DFT results

r²SCAN+rVV10 predicts that GaSr2 (space group C2/m, No. 12) has an elastic stiffness constant C44 of 18.9 GPa, an elastic stiffness constant C55 of 14.1 GPa, an elastic stiffness constant C66 of 8.6 GPa, an elastic stiffness constant C15 of 2.5 GPa, an elastic stiffness constant C25 of -1.3 GPa and an elastic stiffness constant C35 of -1.2 GPa.
r2SCAN gives Y3C (space group R-3m, No. 166) an elastic stiffness constant C11 of 125 GPa, an elastic stiffness constant C12 of 38.5 GPa, an elastic stiffness constant C13 of 10.7 GPa, an elastic stiffness constant C33 of 106 GPa, an elastic stiffness constant C44 of 14.4 GPa and an elastic stiffness constant C14 of 7.9 GPa.
r2SCAN gives HfB2O5 (space group P21/c, No. 14) an elastic stiffness constant C46 of -10.0 GPa.
r2SCAN gives BaSiB2Se6 (space group P1, No. 1) an elastic stiffness constant C11 of 95.2 GPa, an elastic stiffness constant C12 of 16.3 GPa, an elastic stiffness constant C13 of 22.8 GPa, an elastic stiffness constant C22 of 90.8 GPa, an elastic stiffness constant C23 of 13.8 GPa and an elastic stiffness constant C33 of 82.2 GPa.
r2SCAN gives Ag2Mg7 (space group P-3m1, No. 164) an elastic stiffness constant C11 of 95.7 GPa, an elastic stiffness constant C12 of 40.9 GPa, an elastic stiffness constant C13 of 15.6 GPa, an elastic stiffness constant C33 of 108 GPa, an elastic stiffness constant C44 of 18.8 GPa and an elastic stiffness constant C14 of 15.0 GPa.
r²SCAN+rVV10 predicts that C12H10MnN2O6 (space group C2/c, No. 15) has an elastic stiffness constant C44 of 7.9 GPa, an elastic stiffness constant C55 of 7.9 GPa, an elastic stiffness constant C66 of 13.3 GPa, an elastic stiffness constant C15 of 2.5 GPa, an elastic stiffness constant C25 of 5.7 GPa and an elastic stiffness constant C35 of 1.7 GPa.
r2SCAN gives ZnAu4Hf (space group C2/m, No. 12) an elastic stiffness constant C11 of 231 GPa, an elastic stiffness constant C12 of 138 GPa, an elastic stiffness constant C13 of 120 GPa, an elastic stiffness constant C22 of 165 GPa, an elastic stiffness constant C23 of 129 GPa and an elastic stiffness constant C33 of 175 GPa.
r2SCAN predicts that Zn3Ni2Zr2 (space group C2/m, No. 12) has an elastic stiffness constant C44 of 92.9 GPa, an elastic stiffness constant C55 of 63.9 GPa, an elastic stiffness constant C66 of 47.6 GPa, an elastic stiffness constant C15 of -6.5 GPa, an elastic stiffness constant C25 of -5.2 GPa and an elastic stiffness constant C35 of 17.7 GPa.